Simulation summary

trigonal potassium lithium tin chloride KLiSnCl6 (P-31c, trigonal) by r2SCAN+rVV10 => cell volume (Z = 2) 488.5 Å³